According to MACE-MPA-0 (machine-learned potential), CaHfO6PbTi [P-42_1m] has a unit cell volume of 256.9 Å³ and a number of atoms in the cell of 20.

According to EAM (force field), AlCo2W [P4/mmm] has a unit cell volume (Z = 1) of 55.24 Å³.

At the DFT-r2SCAN level, In4Ni3 [C2/m] shows a unit cell volume of 250.3 Å³, a number of formula units Z of 2 and a volume per atom of 17.88 Å³.

At the GFN1-xTB (tight binding) level, wurtzite aluminum arsenide [P6_3mc] shows a unit cell volume of 86.76 Å³, a number of atoms in the cell of 4 and a volume per atom of 21.69 Å³.

At the DFT (LDA) level, Ba3Ca [Fm-3m] shows a unit cell volume of 794.3 Å³, a number of atoms in the cell of 16 and a volume per atom of 49.64 Å³.

At the PET-MAD-S 1.6 (machine-learned potential) level, CdSe4Zn3 [I-42m] shows a unit cell volume of 386.1 Å³, a number of formula units Z of 2 and a volume per atom of 24.13 Å³.

At the MACE-MPA-0 (machine-learned potential) level, N2TiV2W [Imm2] shows a unit cell volume (Z = 2) of 137.9 Å³ and a volume per atom of 11.49 Å³.

At the DFT-PBEsol level, chalcopyrite ZnGeSb2 [I-42d] shows a unit cell volume of 449.3 Å³ and a number of atoms in the cell of 16.

According to DFT-HSE06, HfSnS4 [Pnc2] has a unit cell volume of 263.1 Å³, a number of formula units Z of 2 and a volume per atom of 21.93 Å³.

At the MS-PBEl level, MgNScZr2 [P4/mmm] shows a unit cell volume (5 atoms) of 92.61 Å³.

According to DFT-r2SCAN, Al3FeNi6 [P2_1/m] has a unit cell volume of 228.6 Å³ and a number of atoms in the cell of 20.

According to r²SCAN+rVV10, cerium tetraboride [P4/mbm] has a unit cell volume of 209.0 Å³, a number of formula units Z of 4 and a volume per atom of 10.45 Å³.

At the DFT-PBEsol level, GaInN2 [R3m] shows a unit cell volume (hexagonal axes) of 321.6 Å³, a number of formula units Z of 6 and a volume per atom of 13.40 Å³.

According to rVV10, TiCr2Te6 [C2/m] has a unit cell volume of 488.5 Å³ and a number of atoms in the cell of 18.

At the DFT-PBEsol level, calcium zirconate [R-3c] shows a unit cell volume (hexagonal axes) of 390.6 Å³ and a number of formula units Z of 6.

According to DFT-PBEsol, AgS2Sc [P3m1] has a unit cell volume of 80.21 Å³ and a number of formula units Z of 1.

At the DFT-PBEsol level, Al2As3BIn2N2 [Pm] shows a unit cell volume of 349.9 Å³, a number of atoms in the cell of 20 and a volume per atom of 17.49 Å³.

At the PET-OMat-S (machine-learned potential) level, TiCr2 [Fd-3m] shows a unit cell volume (Z = 8) of 322.1 Å³.

At the r²SCAN+SOC level, Al2AuSc3 [P4/mmm] shows a unit cell volume of 115.7 Å³ and a number of formula units Z of 1.

At the r²SCAN+rVV10 level, AlMnTe4 [P2/m] shows a unit cell volume (Z = 1) of 160.7 Å³.

According to r²SCAN+U, CuO [P6222] has a unit cell volume (Z = 3) of 58.86 Å³.

According to DFT-HSE06, Ca4BiS2I [I4/mmm] has a unit cell volume (Z = 2) of 463.9 Å³.

At the DFT-PBEsol level, CsHO [Cmc2_1] shows a unit cell volume (12 atoms) of 210.0 Å³ and a volume per atom of 17.50 Å³.

According to DFT-PBEsol, AlMo2Re2Zn [Cm] has a unit cell volume (12 atoms) of 175.1 Å³.

According to MEAM (force field), CoCu2 [I4/mmm] has a unit cell volume of 70.10 Å³ and a number of atoms in the cell of 6.

According to PET-MAD-S 1.6 (machine-learned potential), strontium metaphosphate [P-31m] has a unit cell volume (Z = 1) of 98.17 Å³ and a volume per atom of 10.91 Å³.

According to PET-OMat-S (machine-learned potential), SnSi2Ge [P3m1] has a unit cell volume (8 atoms) of 199.3 Å³.

According to DFT-r2SCAN, GeNiRuSi [P2_1] has a unit cell volume (Z = 2) of 102.0 Å³.

At the r²SCAN+rVV10 level, BeCu2GeTe4 [I-42m] shows a unit cell volume (Z = 2) of 405.0 Å³ and a volume per atom of 25.31 Å³.

At the DFT-PBE level, Tl2Ba2CuO6 [I4/mmm] shows a unit cell volume (22 atoms) of 364.6 Å³.

According to DFT-r2SCAN, CHfSeTi [R3m] has a unit cell volume (hexagonal axes, 12 atoms) of 176.5 Å³.

According to PET-OMAD-S (machine-learned potential), MgMoTi2 [P4/mmm] has a unit cell volume of 68.96 Å³ and a number of formula units Z of 1.